First-principles data

Within DFT-r2SCAN, Al4CO3S [#36] is found to have a magnetic moment per atom of 0.00 Bohr magnetons per atom.
HgCuSI [#33] was studied in DFT-HSE06, where its magnetic moment per atom equals 0.00 Bohr magnetons per atom.
Ga12RhY4 [#229] was studied in DFT-r2SCAN, where its magnetic moment per atom equals 0.00 Bohr magnetons per atom.
Within DFT-r2SCAN, Ga3SbSe2Br2 [#44] is found to have a magnetic moment per atom of 0.00 Bohr magnetons per atom.
Within r2SCANh, BeLiB3N4 [#6] is found to have a magnetic moment per atom of 0.00 Bohr magnetons per atom.
Within DFT-r2SCAN, ordered In0.5Al0.5P [#122] is found to have a magnetic moment per atom of 0.00 Bohr magnetons per atom.
PbCuF8 [C2/m] was studied in DFT-r2SCAN, where its magnetic moment per atom equals 0.00 Bohr magnetons per atom.
CoMgIO6 [#149] was studied in DFT-r2SCAN, where its magnetic moment per atom equals 0.00 Bohr magnetons per atom.
Bi2Ir [#12] was studied in DFT-r2SCAN, where its magnetic moment per atom equals 0.00 Bohr magnetons per atom.
Within DFT-PBE, LuB3O6 [P21] is found to have a magnetic moment per atom of 0.00 Bohr magnetons per atom.
Within DFT-r2SCAN, Mg2AsI [P63mc] is found to have a magnetic moment per atom of 0.00 Bohr magnetons per atom.
Within DFT-r2SCAN, BiRbF4 [#36] is found to have a magnetic moment per atom of 0.00 Bohr magnetons per atom.
NaMnGeF7 [Pnn2] was studied in DFT-r2SCAN, where its magnetic moment per atom equals 0.00 Bohr magnetons per atom.
GaNi2MgH [#123] was studied in DFT-r2SCAN, where its magnetic moment per atom equals 0.00 Bohr magnetons per atom.
Within DFT-r2SCAN, Sr2BaSiO [#74] is found to have a magnetic moment per atom of 0.00 Bohr magnetons per atom.
Within DFT-r2SCAN, HfPbO4 [#18] is found to have a magnetic moment per atom of 0.00 Bohr magnetons per atom.
MnKCsSe4 [#9] was studied in DFT-r2SCAN, where its magnetic moment per atom equals 0.00 Bohr magnetons per atom.
NiAs-type MnSe was studied in DFT-r2SCAN, where its magnetic moment per atom equals 0.00 Bohr magnetons per atom.
Within DFT-HSE06, ScLiRb2F6 [#225] is found to have a magnetic moment per atom of 0.00 Bohr magnetons per atom.
Within r2SCAN+U, Mn3CsO6 [#8] is found to have a magnetic moment per atom of 0.00 Bohr magnetons per atom.
MnGe3Te4 [#6] was studied in r2SCAN+rVV10, where its magnetic moment per atom equals 0.00 Bohr magnetons per atom.
Within r2SCAN+rVV10, Cd2OsC6N6 [#162] is found to have a magnetic moment per atom of 0.00 Bohr magnetons per atom.
Within r2SCAN+rVV10, ordered Rb0.8Li0.2Cl [#83] is found to have a magnetic moment per atom of 0.00 Bohr magnetons per atom.
PtGeO4 [#43] was studied in DFT-r2SCAN, where its magnetic moment per atom equals 0.00 Bohr magnetons per atom.